Computed values

crystal & symmetry & case & functional & remark & result \\
\hline
Y6IrSe5 & C2/m & - & r²SCAN & - & number of electrons in occupied 4d states per Y atom 2.1; number of electrons in occupied 5d states per Ir atom 7.9; occupied Ir 5d band centre relative to E_F -2.78 eV; number of electrons in occupied 4p states per Se atom 4.7; occupied Se 4p band centre relative to E_F -4.59 eV \\
hexagonal LaCu2(0001)/wurtzite-stannite Cu2CdSiS4(010) interface & - & - & r²SCAN+rVV10 & - & minimum interfacial distance 2.97 Å; interface dipole barrier -1.13 eV \\
W10AgAu & C2/m & - & GGA-PBEsol & without LO-TO splitting & highest phonon wavenumber at q = 0 (without LO–TO splitting) 220 cm-1 \\
YTiSn & P4/nmm & - & r²SCAN & - & absorptive part of the interband relative permittivity at 3 eV 9.2; absorptive part of the interband relative permittivity at 5 eV 7.4 \\
C7H9CuIN & C2/c & - & r²SCAN+rVV10 & - & EFG tensor eigenvalue V_zz for N -6.86 ×10²¹ V/m²; EFG asymmetry (N) 0.27; N quadrupolar coupling magnitude 3.39 MHz; highest NQR transition frequency for N 2.77 MHz; EFG tensor eigenvalue V_zz for Cu -5.94 ×10²¹ V/m²; EFG asymmetry (Cu) 0.30 \\
KTlSi & P-6m2 & - & PET-MAD-S 1.6 (machine-learned potential) & - & Voigt–Reuss–Hill shear modulus 17.71 GPa; E_VRH 42.96 GPa; elastic stiffness coefficient c11 72.61 GPa; elastic stiffness coefficient c12 21.78 GPa; elastic stiffness coefficient c13 4.67 GPa; elastic stiffness coefficient c33 36.33 GPa \\
TiAu2 & I4/mmm & - & LDA (VWN) & - & net spin moment 0.00 μB per atom \\
YbFe2O4 & C2/m & - & HSE06 & - & largest sphere-integrated Fe moment magnitude 3.67 Bohr magnetons; largest sphere-integrated Yb moment magnitude 0.98 Bohr magnetons; largest sphere-integrated O moment magnitude 0.18 Bohr magnetons \\
Ba5Sr & Cmmm & - & r²SCAN & - & net spin moment 0.00 μB per atom \\
Rh(SO4)F & P-1 & conduction electrons & r²SCAN + SOC & - & Seebeck coefficient at 600 K and a carrier concentration of 1e+18 cm⁻³ -795 μV/K; Seebeck coefficient at 600 K and a carrier concentration of 1e+19 cm⁻³ -596 μV/K; Seebeck coefficient at 600 K and a carrier concentration of 1e+20 cm⁻³ -398 μV/K; Seebeck coefficient at 600 K and a carrier concentration of 1e+21 cm⁻³ -204 μV/K \\
SbSBr & Pnma & conduction electrons & r²SCAN + SOC & - & peak τ-scaled power factor σS²/τ at 300 K 14 ×10¹⁰ W/(m K² s); peak τ-scaled power factor σS²/τ at 600 K 25 ×10¹⁰ W/(m K² s); peak τ-scaled power factor σS²/τ at 900 K 33 ×10¹⁰ W/(m K² s) \\
Ba2Zr7O16 & R-3 & Cl replacing O (Cl(O)), 18f lattice site located at 0.01, 0.27, 0.96 & r²SCAN with HSE06 band edges & further charges may be stable & (+1/0) thermodynamic transition level above the valence band edge 4.67 eV; (+1/0) thermodynamic transition level below the conduction band edge 0.76 eV \\
AlVO4 & Pnc2 & - & r²SCAN & - & mean atoms-in-molecules (AIM) charge on Al 2.60 e; mean atoms-in-molecules (AIM) charge on V 2.37 e; mean atoms-in-molecules (AIM) charge on O -1.24 e \\
KSr3IrO6 & R-3c & - & r²SCAN & - & VB1–VB2 splitting in the spin channel of the VBM 0.51 eV \\
Na3WF8 & C2/c & - & r²SCAN+U & - & number of electrons in occupied 5d states per W atom 2.9; VBM-referenced center of mass of the occupied W 5d partial DOS -5.31 eV; number of electrons in occupied 2p states per F atom 5.6; VBM-referenced center of mass of the occupied F 2p partial DOS -4.27 eV \\
La4YN5 & I4 & - & r²SCAN & - & EFG tensor eigenvalue V_zz for La -5.29 ×10²¹ V/m²; EFG asymmetry (La) 0.69; La quadrupolar coupling magnitude 26.3 MHz; highest NQR transition frequency for La 5.36 MHz; EFG tensor eigenvalue V_zz for Y 6.20 ×10²¹ V/m²; EFG asymmetry (Y) 0.00 \\